Mn2Fe3 in C2/m by DFT (r2SCAN) → conventional cell volume (10 atoms) 112.0 Å³
MoCo2Pt in P4/mmm by SevenNet-0 (machine-learned potential) → volume of the unit cell (Z = 1) 51.66 Å³
MgRu3Sb3 in P1 by r2SCAN+rVV10 → cell volume V (70 atoms) 1259 Å³
HfCr2TiN2 in Pm by DFT (PBEsol) → volume of the conventional unit cell 67.37 Å³, number of formula units Z 1
W2I3Br3 in P-62m by r2SCAN+U+rVV10 → unit cell volume (8 atoms) 275.0 Å³
Sc3GaO6 in R3 by DFT (PBE) → cell volume (hexagonal axes, Z = 3) 344.8 Å³
B2 RhAl in Pm-3m by DFT (PBEsol) → cell volume V 26.25 Å³, number of formula units Z 1
SrCaSn2O6 in R-3 by hybrid DFT (HSE06) → unit cell volume (hexagonal axes, 60 atoms) 840.0 Å³, volume per atom 14.00 Å³